## Y3SiSe2 (space group Immm, orthorhombic)
r²SCAN results
remark: metallic, and in good metals electrons carry most of the heat
electronic thermal conductivity by Wiedemann Franz at 300 K: 38 W/(m K)
bulk over shear modulus: 1.49
longitudinal sound speed: 5.32 km/s
transverse sound speed: 3.17 km/s
mean sound speed: 3.51 km/s
Debye temperature: 360 K
minimum lattice thermal conductivity: 0.77 W/(m K)

## ZnAg2SrF8 (space group P-1, triclinic)
r2SCAN shifted to the HSE06 gap results
refractive index at 589 nm (at 51° from c): 1.56
refractive index at 589 nm (at 40° from c): 1.84
refractive index at 589 nm (at 43° from b): 1.89

## mooihoekite Fe9Cu9S16, (110)-oriented surface, terminated by a half layer of Cu2Fe2S4, with Cu2Fe2S4 and Cu3Fe3S4 beneath
r²SCAN results
work function: 5.46 eV

## Pt2La2O7 (space group Fd-3m, cubic), at 300 K
r²SCAN results
cubic forces at classical thermal displacements percent of harmonic: 13
four phonon percent of heat carrying phonons scattering: 6
tunnelling percent of conductivity: 3

## GaTl2KCl6 (space group P-3m1, trigonal)
HSE results
computed band gap: 4.51 eV

## V5NbC4 (space group P4/m, tetragonal)
HSE results
computed band gap: 0.00 eV

## YNiCuZn (space group R3m)
r²SCAN results
elastic constant (C11): 177 GPa
elastic constant (C12): 81.6 GPa
elastic constant (C13): 56.0 GPa
elastic constant (C33): 115 GPa
elastic constant (C44): 27.3 GPa
elastic constant (C14): 5.5 GPa

## RbHSeO4 (space group P2_12_12_1, orthorhombic)
r2SCAN+rVV10 results
formation energy: -1.23 eV/atom

## Al4AsTe3 (space group I4/mmm)
SevenNet-0 (machine-learned potential) results
bulk modulus: 31 GPa

## ScV2Ga4 (space group I4/mmm)
r²SCAN results
highest phonon frequency: 299 cm-1
mean phonon frequency: 187 cm-1
Debye temperature of the mean phonon frequency: 360 K
widest phonon gap: 0 cm-1
zero point energy: 34.9 meV/atom
isochoric specific heat at 298 K: 0.381 J/(g K)

## Ta2SrRb2O7 (space group I4/mmm, tetragonal)
r²SCAN results
electron effective mass: 0.48 m_e

## AgPt4Pd (space group P4/mmm, tetragonal)
r²SCAN results
states at the Fermi level per eV per atom of its element (Pd 4d): 1.63
states at the Fermi level per eV per atom of its element (Pt 5d): 1.42
states at the Fermi level per eV per atom of its element (Ag 4d): 0.14